crystal & space group & case & theory & remark & result \\
\hline
TaNi2As2 & P-3m1 & - & PET-OMat-S (machine-learned potential) & - & lowest q = 0 optical phonon frequency ν$_{opt}$ (minus sign if imaginary) 92.36 cm^-1 \\
RuAl$_2$ & No. 139 & - & r2SCAN meta-GGA & without LO-TO splitting & highest phonon wavenumber at q = 0 (without LO–TO splitting) 456 cm^-1 \\
Ca2PdZn2 & Immm & - & MS-B86bl & - & electronic density of states near the Fermi level (within about 0.2 eV) 0.555 states/eV per atom \\
Cu$_2$MnI$_4$ & No. 111 & - & r2SCAN+U+rVV10 & - & atomic volume 31.4 Å³ per atom \\
La$_3$MgIn & No. 63 & - & r2SCAN meta-GGA & - & atomic volume 32.8 Å³ per atom \\
BaSrHf3Se8 & No. 8 & - & vdW-DF-cx & - & calculated minimum vertical band gap 1.293 eV \\
TiO$_2$(112) (I4$_1$/amd) on a ZnGeAs$_2$(100) substrate & - & - & r2SCAN+rVV10 with HSE06 band edges & - & E$_v$(TiO$_2$) - E$_v$(ZnGeAs$_2$) -3.32 eV; E$_c$(TiO$_2$) - E$_c$(ZnGeAs$_2$) -0.75 eV \\
Th2S5 & Pbcn & interstitial H & HSE06 hybrid DFT & - & (+/−) level relative to the valence band maximum 1.97 eV; (+/−) level's depth below the conduction band minimum 0.76 eV \\
KTl$_2$InBr$_4$ & No. 10 & - & r2SCAN+rVV10 & - & distance to the convex hull 36 meV/atom; E$_{coh}$ per atom 2.90 eV/atom; density 5.15 g/cc; formation energy E$_f$ calculated with spin–orbit coupling (SOC) -1.076 eV/atom \\
Cs$_3$BeBr$_5$ & No. 140 & - & r2SCAN+rVV10 & - & Bader volume averaged over Cs sites 38.5 Å3; Bader volume averaged over Be sites 2.1 Å3; Bader volume averaged over Br sites 41.7 Å3 \\
Bi$_2$O(SO$_4$)$_2$ & No. 2 & p-type transport & r2SCAN+SOC & The holes are so heavy that they may hop rather than move in bands, which the calculation assumes & Seebeck coefficient at 900 K and a carrier concentration of 1e+18 cm⁻³ 806 μV K⁻¹; Seebeck coefficient at 900 K and a carrier concentration of 1e+19 cm⁻³ 608 μV K⁻¹; Seebeck coefficient at 900 K and a carrier concentration of 1e+20 cm⁻³ 410 μV K⁻¹; Seebeck coefficient at 900 K and a carrier concentration of 1e+21 cm⁻³ 212 μV K⁻¹ \\
NdS(100)/SnO$_2$(110) & - & - & r2SCAN+rVV10 & this method failed a lab check: work of separation & interfacial work of separation 2.14 J m-2 \\